CuBiO2 [P21/m]
functional: r²SCAN+rVV10
volume of the conventional unit cell: 126.0 Å³
number of formula units Z: 2
volume per atom: 15.75 Å³

K2Te3 [Immm]
functional: r2SCAN
conventional cell volume (10 atoms): 371.5 Å³
volume per atom: 37.15 Å³

CdSe [P42/mnm]
functional: HSE06
cell volume (8 atoms): 244.0 Å³

pyrochlore Ir2Ca2O7
functional: r2SCAN
unit-cell volume: 1058 Å³
number of formula units Z: 8

NiCoNbSi2 [I-4m2]
functional: PBEsol
unit cell volume: 125.6 Å³
number of formula units Z: 2
volume per atom: 12.56 Å³

Zn2Cd3Mg3O8 [Pmm2]
functional: MACE-MPA-0 (machine-learned potential)
unit-cell volume: 181.1 Å³
number of atoms in the cell: 16
volume per atom: 11.32 Å³

GaNi2Fe9 [P-3m1]
functional: r2SCAN
unit cell volume (12 atoms): 142.0 Å³
volume per atom: 11.83 Å³

In3AuPd4 [P4/mmm]
functional: r²SCAN+rVV10
cell volume (8 atoms): 134.4 Å³

Pd3Ca2 [P4/mbm]
functional: PBEsol
unit cell volume (Z = 2): 201.3 Å³
volume per atom: 20.13 Å³

GaAsSe3 [Cmc21]
functional: r²SCAN+rVV10
unit cell volume (20 atoms): 491.0 Å³

ULi3O4 [I4/mmm]
functional: r2SCAN
conventional cell volume: 167.0 Å³
number of formula units Z: 2
volume per atom: 10.44 Å³

In3Ag3Y3SrBa2 [Imm2]
functional: HSE12
cell volume V (Z = 2): 722.0 Å³

Pd3La7 [P63mc]
functional: r2SCAN
volume of the conventional unit cell (Z = 2): 616.0 Å³

RuZr6S [P-1]
functional: r2SCAN
cell volume V: 168.5 Å³
number of atoms in the cell: 8

Ni4PtCo2Mn [P4/mmm]
functional: PBEsol
volume of the conventional unit cell (8 atoms): 89.83 Å³

ordered Mg0.5Hg0.5S [R-3m]
functional: SevenNet-0 (machine-learned potential)
cell volume (hexagonal axes): 297.9 Å³
number of atoms in the cell: 12

K2AlInO4 [P2/m]
functional: MACE-MPA-0+D3(BJ) (machine-learned potential)
unit cell volume: 104.4 Å³
number of atoms in the cell: 8

PuInNiO6 [P-31c]
functional: r²SCAN+U
volume of the unit cell (18 atoms): 218.7 Å³
volume per atom: 12.15 Å³

TlZnCsF4 [Fmm2]
functional: HSE06
unit cell volume (Z = 4): 528.9 Å³

CuPt2Pd3 [P4/mmm]
functional: r2SCAN
volume of the conventional unit cell: 86.82 Å³
number of atoms in the cell: 6

spinel Ni2GeO4
functional: rigid-ion Morse (force field)
unit-cell volume (56 atoms): 567.5 Å³

In2BiS [P4/mmm]
functional: optB86b-vdW
unit cell volume (4 atoms): 107.8 Å³
volume per atom: 26.95 Å³

alpha-quartz SiO2 [P3221]
functional: CHGNet 0.3.0 (machine-learned potential)
volume of the conventional unit cell: 124.4 Å³
number of formula units Z: 3

Cu2SrN2 [P2/m]
functional: r2SCAN
cell volume V: 69.85 Å³
number of atoms in the cell: 5